Calculated properties

1. RbMn4S8 [R-3m, rhombohedral]: r2SCAN meta-GGA Mn 3d projected DOS at the Fermi level (states/eV per Mn atom) 0.48, S 3p projected DOS at the Fermi level (states/eV per S atom) 0.17
2. Hf4ZnSnC2 [P-6m2]: r2SCAN meta-GGA Hf 5d projected DOS at the Fermi level (states/eV per Hf atom) 0.45, Zn 3d projected DOS at the Fermi level (states/eV per Zn atom) 0.011, Sn 5s projected DOS at the Fermi level (states/eV per Sn atom) 0.011, Sn 5p projected DOS at the Fermi level (states/eV per Sn atom) 0.085, C 2p projected DOS at the Fermi level (states/eV per C atom) 0.057
3. LaRh6Sn4 [P-6m2, hexagonal]: r2SCAN meta-GGA La 5d projected DOS at the Fermi level (states/eV per La atom) 0.39, La 4f projected DOS at the Fermi level (states/eV per La atom) 0.052, Rh 4d projected DOS at the Fermi level (states/eV per Rh atom) 0.44, Sn 5s projected DOS at the Fermi level (states/eV per Sn atom) 0.055, Sn 5p projected DOS at the Fermi level (states/eV per Sn atom) 0.16
4. La9Ru2Ir4 [P-3c1, trigonal]: r2SCAN meta-GGA La 5d projected DOS at the Fermi level (states/eV per La atom) 0.50, La 4f projected DOS at the Fermi level (states/eV per La atom) 0.050, Ru 4d projected DOS at the Fermi level (states/eV per Ru atom) 0.27, Ir 5d projected DOS at the Fermi level (states/eV per Ir atom) 0.14
5. NbAsSe5 [P21/m]: r2SCAN+rVV10 Nb 4d projected DOS at the Fermi level (states/eV per Nb atom) 0.62, As 4s projected DOS at the Fermi level (states/eV per As atom) 0.15, As 4p projected DOS at the Fermi level (states/eV per As atom) 0.033, Se 4p projected DOS at the Fermi level (states/eV per Se atom) 0.22
6. Ni5Pt2 [C2/c, monoclinic]: r2SCAN meta-GGA Ni 3d projected DOS at the Fermi level (states/eV per Ni atom) 1.12, Pt 5d projected DOS at the Fermi level (states/eV per Pt atom) 0.50
7. Sr3Sn2Si2 [Immm, orthorhombic]: r2SCAN meta-GGA Sr 4d projected DOS at the Fermi level (states/eV per Sr atom) 0.54, Sn 5s projected DOS at the Fermi level (states/eV per Sn atom) 0.051, Sn 5p projected DOS at the Fermi level (states/eV per Sn atom) 0.27, Si 3p projected DOS at the Fermi level (states/eV per Si atom) 0.44
8. Ti4Zn3Sn [Pmma]: r2SCAN meta-GGA Ti 3d projected DOS at the Fermi level (states/eV per Ti atom) 0.74, Zn 3d projected DOS at the Fermi level (states/eV per Zn atom) 0.012, Sn 5s projected DOS at the Fermi level (states/eV per Sn atom) 0.005, Sn 5p projected DOS at the Fermi level (states/eV per Sn atom) 0.099
9. NbRhPt3 [Cmcm, orthorhombic]: r2SCAN meta-GGA Nb 4d projected DOS at the Fermi level (states/eV per Nb atom) 0.42, Rh 4d projected DOS at the Fermi level (states/eV per Rh atom) 1.30, Pt 5d projected DOS at the Fermi level (states/eV per Pt atom) 0.69
10. filled skutterudite LaRu4P12: r2SCAN meta-GGA La 5d projected DOS at the Fermi level (states/eV per La atom) 0.079, La 4f projected DOS at the Fermi level (states/eV per La atom) 0.20, Ru 4d projected DOS at the Fermi level (states/eV per Ru atom) 0.21, P 3p projected DOS at the Fermi level (states/eV per P atom) 0.25
11. PtCu6Zn [P4/mmm, tetragonal]: r2SCAN meta-GGA Pt 5d projected DOS at the Fermi level (states/eV per Pt atom) 0.28, Cu 3d projected DOS at the Fermi level (states/eV per Cu atom) 0.098, Zn 3d projected DOS at the Fermi level (states/eV per Zn atom) 0.008
12. NdPdCd2 [Cmcm, orthorhombic]: r2SCAN meta-GGA Nd 5d projected DOS at the Fermi level (states/eV per Nd atom) 0.85, Pd 4d projected DOS at the Fermi level (states/eV per Pd atom) 0.12, Cd 4d projected DOS at the Fermi level (states/eV per Cd atom) 0.008
13. Rb2PtNpO6 [I4/mmm]: r2SCAN meta-GGA Pt 5d projected DOS at the Fermi level (states/eV per Pt atom) 0.79, Np 6d projected DOS at the Fermi level (states/eV per Np atom) 0.025, Np 5f projected DOS at the Fermi level (states/eV per Np atom) 0.29, O 2p projected DOS at the Fermi level (states/eV per O atom) 0.18
14. δ-ZrH2 [Fm-3m]: r2SCAN meta-GGA Zr 4d projected DOS at the Fermi level (states/eV per Zr atom) 1.52, H 1s projected DOS at the Fermi level (states/eV per H atom) 0.001
15. Sc4GaS2 [Cmcm]: r2SCAN meta-GGA Sc 3d projected DOS at the Fermi level (states/eV per Sc atom) 0.93, Ga 4s projected DOS at the Fermi level (states/eV per Ga atom) 0.007, Ga 4p projected DOS at the Fermi level (states/eV per Ga atom) 0.20, S 3p projected DOS at the Fermi level (states/eV per S atom) 0.039
16. LaNbGa [P4/nmm, tetragonal]: r2SCAN meta-GGA La 5d projected DOS at the Fermi level (states/eV per La atom) 0.52, La 4f projected DOS at the Fermi level (states/eV per La atom) 0.047, Nb 4d projected DOS at the Fermi level (states/eV per Nb atom) 0.67, Ga 4s projected DOS at the Fermi level (states/eV per Ga atom) 0.017, Ga 4p projected DOS at the Fermi level (states/eV per Ga atom) 0.31
17. Zr3Ir2Si3 [Cmcm, orthorhombic]: r2SCAN meta-GGA Zr 4d projected DOS at the Fermi level (states/eV per Zr atom) 0.94, Ir 5d projected DOS at the Fermi level (states/eV per Ir atom) 0.54, Si 3p projected DOS at the Fermi level (states/eV per Si atom) 0.17
18. Ti6Pd7Al16 [Fm-3m]: r2SCAN meta-GGA Ti 3d projected DOS at the Fermi level (states/eV per Ti atom) 0.65, Pd 4d projected DOS at the Fermi level (states/eV per Pd atom) 0.079, Al 3p projected DOS at the Fermi level (states/eV per Al atom) 0.16
19. Cr3RuN [Pm-3m]: r2SCAN meta-GGA Cr 3d projected DOS at the Fermi level (states/eV per Cr atom) 0.94, Ru 4d projected DOS at the Fermi level (states/eV per Ru atom) 1.42, N 2p projected DOS at the Fermi level (states/eV per N atom) 0.12
20. Ca3Zn2In [P4/mmm]: r2SCAN meta-GGA Ca 3d projected DOS at the Fermi level (states/eV per Ca atom) 0.50, Zn 3d projected DOS at the Fermi level (states/eV per Zn atom) 0.005, In 5s projected DOS at the Fermi level (states/eV per In atom) 0.046, In 5p projected DOS at the Fermi level (states/eV per In atom) 0.47
21. Ta3Ru2 [P4/mmm, tetragonal]: r2SCAN meta-GGA Ta 5d projected DOS at the Fermi level (states/eV per Ta atom) 0.74, Ru 4d projected DOS at the Fermi level (states/eV per Ru atom) 0.71
22. La2Mg4PdAg [Amm2, orthorhombic]: r2SCAN meta-GGA La 5d projected DOS at the Fermi level (states/eV per La atom) 1.10, La 4f projected DOS at the Fermi level (states/eV per La atom) 0.091, Pd 4d projected DOS at the Fermi level (states/eV per Pd atom) 0.089, Ag 4d projected DOS at the Fermi level (states/eV per Ag atom) 0.027
23. Au5Zn2 [C2/c, monoclinic]: r2SCAN meta-GGA Au 5d projected DOS at the Fermi level (states/eV per Au atom) 0.061, Zn 3d projected DOS at the Fermi level (states/eV per Zn atom) 0.005
24. Ni4Cu2Si7 [C2/m, monoclinic]: r2SCAN meta-GGA Ni 3d projected DOS at the Fermi level (states/eV per Ni atom) 0.14, Cu 3d projected DOS at the Fermi level (states/eV per Cu atom) 0.069, Si 3p projected DOS at the Fermi level (states/eV per Si atom) 0.15